| Crystal | Symmetry | Case | Functional | Remark | Result |
|---|---|---|---|---|---|
| SrLaGa₃ | Cmcm | - | r2SCAN | - | shear modulus μ 28 GPa; Young's modulus E 72 GPa |
| perovskite CaSnO₃(010)/cubic SrTiO₃(100) | - | - | HSE06 | this method missed its lab check | valence band offset of CaSnO₃ with respect to SrTiO₃ -0.59 eV; conduction band offset of CaSnO₃ with respect to SrTiO₃ 0.30 eV |
| Li₄MoO₅ | P1̄ | holes | r2SCAN+SOC | - | largest ratio of power factor to scattering time at 300 K 17 ×10¹⁰ W/(m K² s); largest ratio of power factor to scattering time at 600 K 20 ×10¹⁰ W/(m K² s); largest ratio of power factor to scattering time at 900 K 21 ×10¹⁰ W/(m K² s) |
| strontium sulfoapatite (Sr₁₀(PO₄)₆S) | - | - | r2SCAN | - | centroid of the Sr-projected phonon DOS 135 cm-1; centroid of the P-projected phonon DOS 640 cm-1; centroid of the O-projected phonon DOS 481 cm-1; centroid of the S-projected phonon DOS 208 cm-1 |
| Rb₄Fe₂S₅(110) | P1̄ | top layer Rb, then 2 Rb, from the bulk band edges | HSE06 | - | surface ionization potential (IP) 4.19 eV |
| GaSbO₃ | Cc | - | r2SCAN | - | hole effective mass at 22° from the c axis 2.4 m₀; effective mass of holes in a direction inclined at 12° to [101] 3.3 m₀; hole effective mass along [010] 3.5 m₀ |
| Pd15Cu4In | P4/mmm | - | r2SCAN | - | Im ε_inter at ħω = 0.5 eV 101; Im ε_inter at ħω = 0.75 eV 44; Im ε_inter at ħω = 1 eV 33; Im ε_inter at ħω = 1.25 eV 27; Im ε_inter at ħω = 1.5 eV 23; Im ε_inter at ħω = 2 eV 18 |
| HfTi₆Sn₄(0001) | R3̄m | top layer Sn, then 3 Ti | r2SCAN | - | site-projected magnetic moment of the outermost Ti atoms 0.93 μB |
| Pm-3m Ni3Si(100) on Cmcm TiSi2(010) | - | - | r2SCAN+rVV10 | - | interface separation energy 5.83 J/m^2; smallest cross-interface atomic separation 2.26 Å; work function difference (Ni₃Si minus TiSi₂) 0.74 eV |
| RuMo₂Se₄ | P1̄ | Se-site N, Wyckoff position 2i (0.37, 0.63, 0.27), at the chemical potential limit that most favours the defect | r2SCAN with HSE06 band edges | further charges may be stable | defect formation enthalpy with the Fermi energy at midgap 2.09 eV |
| Ba₃CuAu | C2/m | - | r2SCAN+rVV10 | - | μ_0M_s 0.013 T; P(EF) -3 % |
| Ba₂H₂O | Ibam | - | r2SCAN+rVV10 | - | electron effective mass along the b axis 0.45 m₀; me* along c 0.74 m₀; conduction-band effective mass along a 0.92 m₀ |